Calculated properties

Within r2SCAN+U, FeHfF6 (No. 2) is found to have a mean spins with what they induce (Fe) of 4 μB.